{"formula": "Cu2O2S", "sg": "I-4", "xc": "r²SCAN", "density [g/cm3]": 4.40, "E_hull (compound itself excluded from the hull) [meV/atom]": 83, "cohesive energy per atom [eV atom⁻¹]": 4.00}
{"formula": "ordered Cs0.5Na0.5MnAs", "sg": "P4/nmm", "xc": "r²SCAN+rVV10", "density [g/cm3]": 4.45, "E_hull (compound itself excluded from the hull) [meV/atom]": 53, "cohesive energy per atom [eV atom⁻¹]": 3.12, "Fermi-level density of states [per eV per atom]": 0.19}
{"formula": "AlNi2Mn2", "sg": "I4/mmm", "xc": "r²SCAN", "formation enthalpy [eV atom⁻¹]": -0.39}
{"formula": "Be3BaO4 (10-10)", "sg": "P-62c", "xc": "r²SCAN+rVV10", "specific surface energy [J/m²]": 1.36}
{"formula": "SrLa2S2F4", "sg": "I4/mmm", "xc": "r²SCAN", "largest eigenvalue of κ_lat (r2SCAN, phonon BTE, T = 300 K) [W/m-K]": 4.05, "mean free path above which phonons carry half of the heat at 300 K (Boltzmann transport, r²SCAN) [nm]": 24.1, "directionally averaged lattice thermal conductivity κl at 300 K for a monoisotopic composition (Peierls–Boltzmann equation, r2SCAN) [W/m-K]": 3.77, "four-phonon (4ph) share of scattering among the phonons responsible for heat transport at 300 K from the Peierls–Boltzmann equation in r2SCAN [%]": 7}
{"formula": "NbAl", "sg": "I41/amd", "xc": "PBEsol", "cell volume per atom [Å^3/atom]": 16.5}
{"formula": "CoPtBe2", "sg": "Fm-3m", "xc": "r²SCAN", "cell volume per atom [Å^3/atom]": 10.1}
{"formula": "MoCuS2", "sg": "Pc", "xc": "r²SCAN", "site magnetic moment (max.) [Bohr magnetons]": 1.37, "saturation magnetisation μ_0M_s [T]": 0.00, "energy of the lowest non-ferromagnetic order relative to the ferromagnetic state [meV per magnetic atom]": -144}
{"formula": "BeLiP", "sg": "P4/nmm", "xc": "r²SCAN, with polar phonons by Feynman's polaron", "electron large-polaron effective mass [m₀]": 0.369, "m_pol* (large hole polaron) [m₀]": 0.439}
{"formula": "MoHfTe2S2", "sg": "P3m1", "xc": "r²SCAN", "density [g/cm3]": 6.36, "cohesive energy per atom [eV atom⁻¹]": 4.79, "Fermi-level density of states [per eV per atom]": 0.094}
{"formula": "BNO4", "sg": "P3_121", "xc": "HSE06", "magnetization M [μB per atom]": 0.00}
{"formula": "PdLaRbO3", "sg": "C2/m", "xc": "r²SCAN", "density [g/cm3]": 6.19, "E_hull (compound itself excluded from the hull) [meV/atom]": -18, "cohesive energy per atom [eV atom⁻¹]": 5.05}